Simulation summary

| Crystal | Symmetry | Method | Surface energy of the lowest termination of the easiest face [J/m²] | Work function of the lowest termination of the easiest face [eV] |
|---|---|---|---|---|
| CsTh6Al7Ge2Si9 | P-6m2 | r²SCAN | 0.37 | 1.18 |